Compound & Symmetry & System & Functional & Remark & Result \\
\hline
La2Rh4ZnSb3 & P-4m2 & - & r²SCAN & - & net spin moment 0.00 μB per atom \\
calcium hafnium oxide (Ca$_{2}$HfO$_{4}$) & #55 & oxygen self-interstitial, at the defect's most favorable μ limit & r2SCAN with HSE06 band edges & further charges may be stable & midgap formation energy 1.07 eV \\
intermetallic ScMgCuAu & #216 & - & r²SCAN & - & unscreened Drude plasma energy 5.93 eV; lowest plasmon energy 11.36 eV; localised surface plasmon Q factor (−ε$_{1}$/ε$_{2}$) for 633 nm light 1.1; percentage of solar radiation absorbed by an opaque slab 31 %; VLT (10 nm film) 48 %; mean imaginary part of the interband dielectric function from 800 to 2500 nm 35 \\
calcium bismuth tantalate & #12 & - & r²SCAN & - & average electron effective mass 0.48 m0 \\
titanium trisulfide & #11 & - & r2SCAN+rVV10 & - & EFG tensor eigenvalue V$_{zz}$ for Ti -0.069 ×10²¹ V/m²; EFG asymmetry (Ti) 0.43; absolute value of eQV_zz/h at the titanium nucleus 0.414 MHz; highest pure quadrupole resonance frequency of titanium 0.087 MHz \\
In$_{4}$SSe & #12 & biaxial ε$_{∥}$ = +2%, (001) plane & AM05 & - & density of states within about 0.2 eV of the Fermi energy 0.293 states/eV per atom \\
calcium cadmium cobalt oxide (Ca$_{3}$Cd$_{3}$CoO$_{8}$) & #166 & - & r2SCAN+U & - & average Ca Bader charge 1.55 e; average Cd Bader charge 1.24 e; average Co Bader charge 1.65 e; average O Bader charge -1.25 e \\
magnesium molybdate & #88 & - & HSE & - & lowest optical phonon frequency at Γ (imaginary shown as negative) 48.67 cm-1 \\
Li6Bi2O7 & P21/c & - & r²SCAN & - & EFG tensor eigenvalue V$_{zz}$ for Bi -18.7 ×10²¹ V/m²; EFG asymmetry (Bi) 0.21; absolute value of eQV_zz/h at the bismuth nucleus 191 MHz; highest pure quadrupole resonance frequency of bismuth 31.7 MHz \\
magnesium silicide (Mg$_{3}$Si$_{2}$) & #127 & - & r²SCAN & - & plasma frequency 5.50 eV; rms electron group velocity at E$_{F}$ 9.78 ×10⁵ m/s; resistivity–mean free path product (ρλ) 16.3 ×10⁻¹⁶ Ω m²; minimum unscreened plasma frequency 4.37 eV; ħω_p (max) 7.24 eV; ρλ product along the best axis 9.77 ×10⁻¹⁶ Ω m² \\
O$_{8}$PbSiSn$_{2}$ & #65 & at the lattice parameters of Sn$_{2}$GeSiO$_{8}$ & r²SCAN & - & average nearest-neighbor distance ⟨d$_{NN}$⟩ 1.856 Å; mean bond length between the Pb site and its 6 nearest neighbours 2.075 Å \\
intermetallic Y$_{3}$ScIn$_{2}$ & #65 & - & r²SCAN & - & Y–In nearest-neighbor distance 3.17 Å; Y–Sc nearest-neighbor distance 3.26 Å \\
Ce2Nd2O7 & Fd-3m & - & r2SCAN+rVV10 & - & average volume per atom 15.3 Å^3/atom \\
CuPt-ordered AsIn$_{2}$Sb & - & - & r2SCAN+rVV10 & - & 5s orbital population per In atom (occupied states) 1.1; centroid of the occupied In 5s PDOS (E$_{F}$ = 0) -6.06 eV; 5p orbital population per In atom (occupied states) 1.8; 5s orbital population per Sb atom (occupied states) 1.4; centroid of the occupied Sb 5s PDOS (E$_{F}$ = 0) -9.35 eV; 5p orbital population per Sb atom (occupied states) 3.6 \\
copper titanium sulfide (Cu$_{4}$TiS$_{4}$) & #121 & - & r²SCAN & - & sum of the elastic compliance constants s$_{11}$ and s$_{12}$ at 0 K 8.17 1/TPa; elastic compliance S$_{13}$ at 0 K -4.36 1/TPa; elastic compliance S$_{33}$ at 0 K 13.5 1/TPa \\
Mg2ScCr3Se8 & R-3m & at 600 K & r²SCAN & - & frequency at which the normalised accumulated lattice thermal conductivity for 100 nm crystallites reaches 50% 53 cm-1; frequency at which the normalised accumulated lattice thermal conductivity for 100 nm crystallites reaches 90% 120 cm-1 \\
Sr4AsBr5 & C2/m, monoclinic & - & r2SCAN+rVV10 & - & hole effective mass along the b axis 0.40 m0; m$_{h}$* along c 3.7 m0; hole effective mass perpendicular to the bc plane 48 m0 \\
Ag$_{2}$O$_{9}$P$_{3}$ & #193 & - & r²SCAN & In frozen waves, with the same functional and other k-points, the mode nearest to the one at 81i cm⁻¹ lies at 66i, so that frequency is doubtful; In frozen waves, with the same functional and other k-points, the mode nearest to the one at 33i cm⁻¹ lies at 23i, so that frequency is doubtful & % change in a per 1% change in cell volume 0.23; Δc/c (%) per 1% ΔV/V 0.54 \\
Hf$_{2}$S$_{5}$Te$_{3}$Zr$_{2}$ & #6 & 2D form, 3L & rVV10 & - & cleaving energy 0.38 J/m2 \\
PtBi3Te & P21/m & - & r2SCAN+rVV10 & - & calculated E$_{gap}$ 0.00 eV \\
Ca2MgCrO6 & I4/m & - & r²SCAN & - & lowest optical phonon frequency at Γ (imaginary shown as negative) -79.08 cm-1 \\
RbAgUSe3 & Cmcm & - & r2SCAN+rVV10 shifted to the HSE06 gap & - & calculated absorption onset energy minus bandgap 0.35 eV; E$_{onset}$ (direct absorption, α = 10/μm) 2.56 eV; absorption coefficient at 589 nm from direct transitions 0.060 per μm; theoretical maximum power conversion efficiency of a 0.5 μm thick solar cell from direct absorption 14.7 % \\
CoAs2 & P21/c & -0.5% uniaxial strain along [010] & r²SCAN & - & strain energy per atom 0.402 meV/atom; applied uniaxial stress (σ > 0 for tension) -1.680 GPa \\
cesium sulfate & #62 & cesium-site calcium, 4c site (0.33, 0.25, 0.91) & r2SCAN with HSE06 band edges & further charges may be stable & trap level E$_{t}$ − E$_{v}$ (+/0) 5.22 eV; trap depth E$_{c}$ − E$_{t}$ (+/0) 1.80 eV \\